Calculated properties

We ran r2SCAN with spin–orbit coupling on AlAs2LiNa2 [Ibam] and found that its r2SCAN+SOC band gap is 1.76 eV.
When LiO12Te2V3 [P-1] is calculated with r2SCAN with spin–orbit coupling, the r2SCAN+SOC band gap is 2.15 eV.
We ran r2SCAN with spin–orbit coupling on NbSeBr3 [P2/c] and found that its r2SCAN+SOC band gap is 0.97 eV.
We ran r2SCAN with spin–orbit coupling on ordered Rb1.5Li0.5S [Ibam] and found that its r2SCAN+SOC band gap is 2.51 eV.
When Na5AuO2Se [P4/mmm] is calculated with r2SCAN with spin–orbit coupling, the r2SCAN+SOC band gap is 1.94 eV.
We ran r2SCAN with spin–orbit coupling on AsAuRb2S4 [P21/m] and found that its r2SCAN+SOC band gap is 1.16 eV.
We ran r2SCAN with spin–orbit coupling on CdCl6SnTl2 [R-3] and found that its r2SCAN+SOC band gap is 2.56 eV.
When AsCsZn [P-6m2] is calculated with r2SCAN with spin–orbit coupling, the r2SCAN+SOC band gap is 0.75 eV.
We ran r2SCAN with spin–orbit coupling on HfO6ScTa [P42nm] and found that its r2SCAN+SOC band gap is 3.95 eV.
When C4H14N2O6P2Zn2 [P21/c] is calculated with r2SCAN with spin–orbit coupling, the r2SCAN+SOC band gap is 5.78 eV.
When cubic magnesium stannide is calculated with r2SCAN with spin–orbit coupling, the r2SCAN+SOC band gap is 0.00 eV. Experimentally, Mg2Sn (Fm-3m) has a band gap of 0.33 eV (antifluorite, 0 K).
When AgBaScSe3 [Cmcm] is calculated with r2SCAN with spin–orbit coupling, the r2SCAN+SOC band gap is 1.11 eV.
We ran r2SCAN with spin–orbit coupling on BaGa2O4 [P63] and found that its r2SCAN+SOC band gap is 3.75 eV.
When Ca3Cs2F8 [C2/m] is calculated with r2SCAN with spin–orbit coupling, the r2SCAN+SOC band gap is 6.82 eV.
When Cl6Cs2InTl [Fm-3m] is calculated with r2SCAN with spin–orbit coupling, the r2SCAN+SOC band gap is 2.71 eV.
We ran r2SCAN with spin–orbit coupling on Br6CdKSc [P-31c] and found that its r2SCAN+SOC band gap is 3.28 eV.